Simulation summary

1. GeTe(110) (Fm-3m)/Bi2Sn2O7(110) (Fd-3m): r²SCAN+rVV10 work of separation per unit area 0.36 J m⁻², shortest distance across the interface 1.99 Å
2. Ca4NH5 (space group P-3m1): r²SCAN+rVV10 calculated energy gap 0.72 eV
3. In3NpBr7 (space group Cm): r²SCAN+rVV10 net magnetic moment μ 0.27 μB per atom
4. YNiAl4 (space group Pmma): r2SCAN ε′(633 nm) -1.2, imaginary part of the dielectric constant at a wavelength of 633 nm 33
5. zinc blende GeSi: HSE06+D3 net magnetic moment μ 0.00 μB per atom
6. Gd3GaO6 (space group Cmc21): r2SCAN minimum gallium–oxygen bond distance d_min 1.84 Å, minimum gadolinium–oxygen bond distance d_min 2.23 Å
7. SrAg2 (space group Imma): revTPSS calculated energy gap 0.00 eV
8. Cu2AgZn8 (space group C2/m): r2SCAN minimum copper–zinc bond distance d_min 2.57 Å, Zn–Zn nearest-neighbor distance 2.60 Å, minimum silver–zinc bond distance d_min 2.74 Å